{"formula": "antifluorite Na2S", "sg": "Fm-3m", "case": "-1% biaxial strain in the (001) plane", "xc": "DFT-PBEsol", "Hill-averaged shear modulus G_H [GPa]": 18.67, "E_Hill [GPa]": 46.78, "strain energy [meV per atom]": 1.092, "mean in-plane stress (negative in compression) [GPa]": -0.638, "Poisson's ratio (Hill)": 0.253}